Calculated properties

Mn2NiZnAs2 in C2 by DFT-r2SCAN -> unit cell volume 556.2 Å³, number of atoms in the cell 36, volume per atom 15.45 Å³
BaSr2Ga in P4mm by DFT-PBEsol -> unit cell volume 165.0 Å³, number of formula units Z 1
RhCo in Pm-3m by DFT-PBEsol -> unit cell volume 24.95 Å³, number of atoms in the cell 2, volume per atom 12.48 Å³
Ti2Rh2SnSb in I-42d by DFT-PBEsol -> unit cell volume (Z = 4) 450.5 Å³, volume per atom 18.77 Å³
Nb2CP MAX phase by PET-OMat-S (machine-learned potential) -> unit cell volume 110.7 Å³, number of atoms in the cell 8
TaRu3C in Pm-3m by DFT-PBEsol -> unit cell volume 64.35 Å³, number of atoms in the cell 5
B33 NiTi in Cmcm by r²SCAN+rVV10 -> unit cell volume 107.1 Å³, number of atoms in the cell 8, volume per atom 13.39 Å³
FrPtH in Cmcm by B1WC -> unit cell volume 310.8 Å³, number of atoms in the cell 12
cubic perovskite BaSiO3 by rigid-ion Morse (force field) -> unit cell volume (5 atoms) 56.71 Å³, volume per atom 11.34 Å³
Sc2Rh4ZnIn in C2/m by DFT-HSE06 -> unit cell volume (16 atoms) 249.2 Å³, volume per atom 15.57 Å³
Ta2W4Mo in R-3m by DFT-r2SCAN -> unit cell volume (hexagonal axes, 21 atoms) 343.8 Å³
UNb3 in Fm-3m by DFT-r2SCAN -> unit cell volume (Z = 4) 301.8 Å³
Pb2TiSiO6 in P4/mmm by MACE-MPA-0 (machine-learned potential) -> unit cell volume 115.7 Å³, number of atoms in the cell 10
Sc2O3 in P-3m1 by DFT (LDA) -> unit cell volume (5 atoms) 52.38 Å³
YPdC2 in Amm2 by DFT-PBE -> unit cell volume (8 atoms) 110.7 Å³, volume per atom 13.84 Å³
LaAgO2 in R-3m by DFT-PBE -> unit cell volume (hexagonal axes) 237.2 Å³, number of atoms in the cell 12, volume per atom 19.77 Å³
Rb2NaCaF6 in Fm-3m by DFT-PBEsol -> unit cell volume (Z = 4) 695.8 Å³, volume per atom 17.39 Å³
KCuTiS3 in Cmcm by DFT-r2SCAN -> unit cell volume 482.2 Å³, number of formula units Z 4, volume per atom 20.09 Å³
WMoSi3C5 in R3m by DFT-r2SCAN -> unit cell volume (hexagonal axes, 30 atoms) 340.9 Å³
Na2AuScF6 in Fm-3m by DFT-PBEsol -> unit cell volume 670.4 Å³, number of formula units Z 4, volume per atom 16.76 Å³
PbCdS2 in R-3m by PET-OMAD-S (machine-learned potential) -> unit cell volume (hexagonal axes, 12 atoms) 270.5 Å³
CaMgGa2Al in F222 by DFT-HSE06 -> unit cell volume 423.2 Å³, number of atoms in the cell 20
NaCaNbS4 in Pnma by DFT-r2SCAN -> unit cell volume (28 atoms) 740.9 Å³
Pt8SeS7 in P1 by DFT-PBEsol -> unit cell volume 274.0 Å³, number of atoms in the cell 16
MnAlPb in P4/nmm by SevenNet-l3i5 (machine-learned potential) -> unit cell volume 110.5 Å³, number of atoms in the cell 6
CsNaCl2 in Cmcm by DFT-PBEsol -> unit cell volume 479.0 Å³, number of formula units Z 4
NaLiV2O6 in C2/c by DFT-r2SCAN -> unit cell volume 532.8 Å³, number of formula units Z 4
HfZrTi2Mo2N6 in Pm by PET-OMAD-S (machine-learned potential) -> unit cell volume 123.3 Å³, number of formula units Z 1, volume per atom 10.28 Å³
MgCd5Pt4Au2 in I4/mmm by MS0 -> unit cell volume (24 atoms) 406.3 Å³
SrCu2O3 in Cmmm by DFT-HSE06 -> unit cell volume (Z = 2) 159.7 Å³
TiVMo2N4 in P2/m by DFT-r2SCAN -> unit cell volume 76.34 Å³, number of formula units Z 1
Ti4Sn2CN in P-3m1 by DFT-r2SCAN -> unit cell volume 117.3 Å³, number of formula units Z 1, volume per atom 14.66 Å³